DFT results

| Formula | Space group | Functional | Result |
|---|---|---|---|
| LaCoC2 | Cc | DFT-PBEsol | unit cell volume (16 atoms) 209.9 Å³ |
| AuCu2AsTe4 | I-42m | PET-OMat-S (machine-learned potential) | unit cell volume 456.3 Å³; number of atoms in the cell 16; volume per atom 28.52 Å³ |
| LaCu3S3 | R-3 | DFT (r2SCAN) | cell volume V (hexagonal axes, 42 atoms) 790.4 Å³ |
| NaGe | P4/mmm | DFT (r2SCAN) | unit cell volume (Z = 1) 40.28 Å³ |